Crystal	Symmetry	Functional	Result
Pb₂PtSe₂	P1	r2SCAN	unit cell volume (Z = 4) 528.4 Å³
ordered Ge₀.₁₂₅Si₀.₈₇₅	C2/m	r2SCAN	unit cell volume (32 atoms) 652.8 Å³
NbGa3	Fmmm	PBE	unit cell volume 257.3 Å³; number of formula units Z 4; volume per atom 16.08 Å³
zircon-type HfSiO₄	-	SevenNet-0+D3(BJ) (machine-learned potential)	unit cell volume 259.7 Å³; number of atoms in the cell 24